| Formula | Space group | Theory | Remark | Bulk over shear modulus | Longitudinal sound speed [km/s] | Transverse sound speed [km/s] | Mean sound speed [km/s] | Debye temperature [K] | Minimum lattice thermal conductivity [W/(m K)] |
|---|---|---|---|---|---|---|---|---|---|
| Co3Mg3Si8 | F-43m, #216 | r2SCAN | metallic, and in good metals electrons carry most of the heat | 1.77 | 7.47 | 4.24 | 4.71 | 577 | 1.5 |
| GeO6SbSc | P4_2nm, #102 | r2SCAN | - | 1.88 | 8.05 | 4.49 | 5.00 | 672 | 1.9 |
| In3Ni2Sr2 | C2/m, #12 | r2SCAN | metallic, and in good metals electrons carry most of the heat | 1.97 | 3.82 | 2.10 | 2.34 | 243 | 0.54 |
| CaO6RhSr3 | R-3c, #167 | r2SCAN | - | 1.81 | 6.04 | 3.41 | 3.79 | 467 | 1.2 |
| Ge4Li4Nd3 | Immm, #71 | r2SCAN | metallic, and in good metals electrons carry most of the heat | 1.27 | 4.74 | 2.93 | 3.24 | 353 | 0.79 |
| Au2Ca2Mg | P4/mbm, #127 | r2SCAN | metallic, and in good metals electrons carry most of the heat | 2.56 | 3.44 | 1.75 | 1.96 | 201 | 0.46 |
| CaNTe | P21/c | r2SCAN+rVV10 | - | 1.64 | 3.62 | 2.10 | 2.33 | 224 | 0.46 |
| AlCrO4Zn | Imma, #74 | r2SCAN+U | - | 2.13 | 8.15 | 4.38 | 4.89 | 679 | 2.0 |
| CoRh6Pt | C2/m | r2SCAN | metallic, and in good metals electrons carry most of the heat | 2.00 | 5.74 | 3.14 | 3.50 | 436 | 1.2 |
| Ga2MgS4 | I-4, #82 | r2SCAN | - | 1.83 | 4.94 | 2.78 | 3.09 | 327 | 0.74 |
| CCo2Pr2Si | Immm, #71 | r2SCAN | metallic, and in good metals electrons carry most of the heat | 2.71 | 4.79 | 2.38 | 2.67 | 303 | 0.77 |
| Al2Ca5Sn | I4/mcm, #140 | r2SCAN | metallic, and in good metals electrons carry most of the heat | 1.57 | 4.84 | 2.84 | 3.15 | 297 | 0.59 |
| AlFeHfNi | F-43m, #216 | r2SCAN | metallic, and in good metals electrons carry most of the heat | 1.83 | 5.32 | 3.00 | 3.33 | 413 | 1.1 |
| Bi2La6Zn | P-62m, #189 | r2SCAN+rVV10 | metallic, and in good metals electrons carry most of the heat | 2.01 | 3.21 | 1.75 | 1.95 | 180 | 0.36 |
| trigonal O2SY2 | - | r2SCAN | - | 1.79 | 6.72 | 3.80 | 4.23 | 495 | 1.2 |
| BaAg2BiAs | P4/nmm | r2SCAN+rVV10 | metallic, and in good metals electrons carry most of the heat | 2.34 | 3.39 | 1.77 | 1.98 | 199 | 0.44 |